Calculations on AcHgO6I (P312) (+2% biaxial strain in the (10-10) plane) with r2SCAN meta-GGA yield an average high-frequency dielectric constant of 3.816 and an isotropically averaged refractive index n(λ → ∞) of 1.953.

Calculations on CsRb5Au2C8N8 (P1) with r2SCAN meta-GGA yield an average high-frequency dielectric constant of 2.530 and an isotropically averaged refractive index n(λ → ∞) of 1.591.

Measurements on unstrained Ca3SiO5 (hatrurite, R3m) find a refractive index of 1.723 (at 589 nm, in the basal plane) and a size of the birefringence of 0.006 (at 589 nm, approximate value, natural mineral). Calculations on rhombohedral alite (Ca<sub>3</sub>SiO<sub>5</sub>) (uniaxially strained by +1% along [0001]) with AK13 yield an average high-frequency dielectric constant of 2.881, an isotropically averaged refractive index n(λ → ∞) of 1.697 and a Δn (n<sub>e</sub> − n<sub>o</sub>) of -0.002.

Calculations on NaCu<sub>2</sub>VSe<sub>4</sub> (P-42m) with GGA-PBEsol (remark: doubtful) yield an average high-frequency dielectric constant of 5.747 and an isotropically averaged refractive index n(λ → ∞) of 2.397.

Calculations on Ba<sub>4</sub>AsBrCl<sub>4</sub> (Cm) with GGA-PBEsol yield an average high-frequency dielectric constant of 4.024 and an isotropically averaged refractive index n(λ → ∞) of 2.006.

Calculations on Pb<sub>2</sub>Zn<sub>2</sub>Se<sub>3</sub>Te (R3m) with GGA-PBEsol (remark: doubtful) yield an average high-frequency dielectric constant of 9.542 and an isotropically averaged refractive index n(λ → ∞) of 3.089.

As measured, unstrained GaP (F-43m) has an electronic permittivity of 9.036 (300 K). As measured, unstrained GaP (sphalerite, F-43m) has a refractive index of 3.37. Calculations on wurtzite GaP (P63mc) (+0.75% biaxial strain in the (10-10) plane) with GGA-PBEsol (remark: doubtful) yield an average high-frequency dielectric constant of 10.46 and an isotropically averaged refractive index n(λ → ∞) of 3.235.

Calculations on TaBiO5 (P4/n) with r2SCAN meta-GGA (remark: doubtful) yield an average high-frequency dielectric constant of 6.253 and an isotropically averaged refractive index n(λ → ∞) of 2.501.

Calculations on Be<sub>2</sub>TeSe (Cmmm) with GGA-PBEsol yield an average high-frequency dielectric constant of 6.590 and an isotropically averaged refractive index n(λ → ∞) of 2.567.

With r2SCAN meta-GGA, we obtain for Ag<sub>2</sub>AlBTe<sub>4</sub> (I-4) an average high-frequency dielectric constant of 8.849 and an isotropically averaged refractive index n(λ → ∞) of 2.975.

With GGA-PBEsol, we obtain for PbHg<sub>3</sub>S<sub>2</sub>Te<sub>2</sub> (Amm2) (remark: doubtful) an average high-frequency dielectric constant of 14.74 and an isotropically averaged refractive index n(λ → ∞) of 3.839.

With GGA-PBEsol, we obtain for Li<sub>2</sub>PbGeSe<sub>4</sub> (I-42m) an average high-frequency dielectric constant of 9.997 and an isotropically averaged refractive index n(λ → ∞) of 3.162.

With GGA-PBEsol, we obtain for Li<sub>2</sub>MgGeSe<sub>3</sub>S (P1) an average high-frequency dielectric constant of 5.259 and an isotropically averaged refractive index n(λ → ∞) of 2.293.

Calculations on tetragonal CsAuBr2I (I4/mmm) with GAM (remark: doubtful) yield an average high-frequency dielectric constant of 6.338 and an isotropically averaged refractive index n(λ → ∞) of 2.518.

Calculations on MgZn3O2S2 (Pmm2) with GGA-PBEsol yield an average high-frequency dielectric constant of 7.023 and an isotropically averaged refractive index n(λ → ∞) of 2.650.

Calculations on Ac4SeS3Cl4 (P-43m) with r2SCAN meta-GGA yield an average high-frequency dielectric constant of 4.383, an isotropically averaged refractive index n(λ → ∞) of 2.094 and a Δn (n<sub>e</sub> − n<sub>o</sub>) of 0.000.